Computed values

Ge2Se5 (space group C2/m, No. 12) / HSE / calculated lowest direct bandgap 1.680 eV